Simulation summary

[r²SCAN] Al5As4Sb [I-4], +0.8% uniaxial strain along [001]: mean strain normal to the load axis = -0.254 %